First-principles data

crystal & space group & case & functional & result \\
\hline
rhombohedral TlFeF$_6$ & #148 & transition: Néel & r²SCAN+U fit to orders & Néel temperature in the mean-field approximation from a fit to the energies of magnetic configurations 18 K; Curie-Weiss temperature from energy mapping -45 K; spin-wave bandwidth (total-energy mapping method) 3 meV; spin-wave velocity v$_{sw}$ from exchange constants fitted to different magnetic orders 2.0 km/s \\
orthorhombic Na$_2$AlWO$_5$F & #74 & interstitial He atom ($\mathrm{He_{i}}$) & r2SCAN & net cell magnetic moment change ΔM for one added He atom 0.00 μB \\